DFT results

crystal; symmetry; functional; result
Ir₂Rh₄La; I4/mmm, tetragonal; r2SCAN meta-GGA; "mean Bader basin volume (La) 17.9 Å³; mean Bader basin volume (Rh) 15.7 Å³; mean Bader basin volume (Ir) 17.0 Å³"
Al₃InAu₄Ca₂; P4̄m2, tetragonal; r2SCAN meta-GGA; "mean Bader basin volume (Ca) 14.6 Å³; mean Bader basin volume (Au) 32.4 Å³; mean Bader basin volume (In) 21.2 Å³; mean Bader basin volume (Al) 10.1 Å³"
YCuIn; P-62m; r2SCAN meta-GGA; "mean Bader basin volume (Y) 16.4 Å³; mean Bader basin volume (Cu) 21.0 Å³; mean Bader basin volume (In) 25.3 Å³"
ThAgNaBr₆; P4₂nm, tetragonal; r²SCAN+rVV10; "mean Bader basin volume (Na) 9.4 Å³; mean Bader basin volume (Ag) 20.1 Å³; mean Bader basin volume (Th) 21.3 Å³; mean Bader basin volume (Br) 40.2 Å³"
Sc2Ni3Pd3; Pmmm; r2SCAN meta-GGA; "mean Bader basin volume (Sc) 9.6 Å³; mean Bader basin volume (Ni) 13.7 Å³; mean Bader basin volume (Pd) 17.6 Å³"
Ag₂Y₃Si₃; Cmcm, orthorhombic; r2SCAN meta-GGA; "mean Bader basin volume (Y) 16.9 Å³; mean Bader basin volume (Ag) 21.3 Å³; mean Bader basin volume (Si) 23.6 Å³"
Tl2AgNbS4; Fddd; r²SCAN+rVV10; "mean Bader basin volume (Tl) 30.8 Å³; mean Bader basin volume (Ag) 21.0 Å³; mean Bader basin volume (Nb) 13.4 Å³; mean Bader basin volume (S) 29.1 Å³"
H₂BOF₃·H₂O; P2₁/c, monoclinic; r²SCAN+rVV10; "mean Bader basin volume (H) 1.5 Å³; mean Bader basin volume (B) 1.0 Å³; mean Bader basin volume (O) 15.3 Å³; mean Bader basin volume (F) 14.7 Å³"
Ni₉Mg₂Pr; R3̄m, rhombohedral; r2SCAN meta-GGA; "mean Bader basin volume (Pr) 17.6 Å³; mean Bader basin volume (Mg) 5.8 Å³; mean Bader basin volume (Ni) 14.5 Å³"
C16H14Cl2N2O2; P21/c; r²SCAN+rVV10; "mean Bader basin volume (C) 9.6 Å³; mean Bader basin volume (H) 5.8 Å³; mean Bader basin volume (O) 17.0 Å³; mean Bader basin volume (N) 13.6 Å³; mean Bader basin volume (Cl) 29.1 Å³"
CdCuGe₂O₆; C2/c, monoclinic; r²SCAN+U; "mean Bader basin volume (Cu) 11.3 Å³; mean Bader basin volume (Cd) 14.1 Å³; mean Bader basin volume (Ge) 7.9 Å³; mean Bader basin volume (O) 14.5 Å³"
Zr3ZnC2; P63/mmc; r2SCAN meta-GGA; "mean Bader basin volume (Zr) 13.5 Å³; mean Bader basin volume (Zn) 25.0 Å³; mean Bader basin volume (C) 14.7 Å³"
ZnPdIrSc; F4̄3m, cubic; r2SCAN meta-GGA; "mean Bader basin volume (Sc) 9.4 Å³; mean Bader basin volume (Ir) 22.0 Å³; mean Bader basin volume (Pd) 18.0 Å³; mean Bader basin volume (Zn) 11.8 Å³"
YMgCo; C2/m; r2SCAN meta-GGA; "mean Bader basin volume (Y) 19.7 Å³; mean Bader basin volume (Mg) 18.5 Å³; mean Bader basin volume (Co) 27.2 Å³"
Ni₅As; C2/m, monoclinic; r2SCAN meta-GGA; "mean Bader basin volume (Ni) 10.6 Å³; mean Bader basin volume (As) 13.3 Å³"
Ga₂AuY; Cmcm, orthorhombic; r2SCAN meta-GGA; "mean Bader basin volume (Y) 15.6 Å³; mean Bader basin volume (Au) 25.0 Å³; mean Bader basin volume (Ga) 17.8 Å³"
Sr4PbSe5; I4/m; r²SCAN+rVV10; "mean Bader basin volume (Sr) 19.5 Å³; mean Bader basin volume (Pb) 26.4 Å³; mean Bader basin volume (Se) 39.5 Å³"
MoSe₂; P6̄m2, hexagonal; r²SCAN+rVV10; "mean Bader basin volume (Mo) 13.8 Å³; mean Bader basin volume (Se) 26.9 Å³"
Cu₂Pd₉Ni; P4/mmm, tetragonal; r2SCAN meta-GGA; "mean Bader basin volume (Ni) 11.0 Å³; mean Bader basin volume (Pd) 15.1 Å³; mean Bader basin volume (Cu) 11.2 Å³"
zinc-blende ZnS; F4̄3m, cubic; r2SCAN meta-GGA; "mean Bader basin volume (Zn) 13.1 Å³; mean Bader basin volume (S) 26.0 Å³"
Ba₂KP₅O₁₅; Pc, monoclinic; r2SCAN meta-GGA; "mean Bader basin volume (K) 21.2 Å³; mean Bader basin volume (Ba) 24.7 Å³; mean Bader basin volume (P) 2.9 Å³; mean Bader basin volume (O) 17.0 Å³"
In₂Ag₉Sr₃; Immm, orthorhombic; r2SCAN meta-GGA; "mean Bader basin volume (Sr) 19.8 Å³; mean Bader basin volume (Ag) 24.4 Å³; mean Bader basin volume (In) 24.3 Å³"
Li7In2; P-3m1; r2SCAN meta-GGA; "mean Bader basin volume (Li) 4.2 Å³; mean Bader basin volume (In) 68.2 Å³"
AlGa₃Zn₄Y₂; P4̄m2, tetragonal; r2SCAN meta-GGA; "mean Bader basin volume (Y) 16.6 Å³; mean Bader basin volume (Zn) 18.4 Å³; mean Bader basin volume (Ga) 20.0 Å³; mean Bader basin volume (Al) 12.7 Å³"
Sr2YSbO6; P21/c; r2SCAN meta-GGA; "mean Bader basin volume (Sr) 16.6 Å³; mean Bader basin volume (Y) 11.9 Å³; mean Bader basin volume (Sb) 8.8 Å³; mean Bader basin volume (O) 14.4 Å³"
Ga₃Ba₃As₅; R3̄c, rhombohedral; r²SCAN+rVV10; "mean Bader basin volume (Ba) 29.1 Å³; mean Bader basin volume (Ga) 16.4 Å³; mean Bader basin volume (As) 36.1 Å³"
Ni₂MnMg₃; Fd3̄m, cubic; r2SCAN meta-GGA; "mean Bader basin volume (Mg) 7.8 Å³; mean Bader basin volume (Mn) 15.8 Å³; mean Bader basin volume (Ni) 27.5 Å³"
EuAg; Pnma; r2SCAN meta-GGA; "mean Bader basin volume (Eu) 24.7 Å³; mean Bader basin volume (Ag) 33.0 Å³"
Zn₄IrY₅; P4/mmm, tetragonal; r2SCAN meta-GGA; "mean Bader basin volume (Y) 16.7 Å³; mean Bader basin volume (Ir) 29.5 Å³; mean Bader basin volume (Zn) 26.9 Å³"
In₃ZnLa; I4mm, tetragonal; r2SCAN meta-GGA; "mean Bader basin volume (La) 26.1 Å³; mean Bader basin volume (Zn) 19.4 Å³; mean Bader basin volume (In) 26.4 Å³"
WIr; P4/mmm; r2SCAN meta-GGA; "mean Bader basin volume (W) 13.1 Å³; mean Bader basin volume (Ir) 16.7 Å³"
PbKF₃; P2₁3, cubic; r2SCAN meta-GGA; "mean Bader basin volume (K) 20.1 Å³; mean Bader basin volume (Pb) 23.6 Å³; mean Bader basin volume (F) 18.1 Å³"